Simulation summary

Within r2SCAN meta-GGA, a dilute C dopant on a Si site in D8m W5Si3 is found to have a volume change of the host lattice of -4.8 Å³ per solute atom.